First-principles data

alpha-TiPt was studied in DFT-PBEsol, where its unit cell volume equals 60.37 Å³, its number of atoms in the cell equals 4 and its volume per atom equals 15.09 Å³. monoclinic CsRu(SO4)2 [C2/m, No. 12] was studied in DFT-r2SCAN, where its conventional cell volume (24 atoms) equals 367.0 Å³.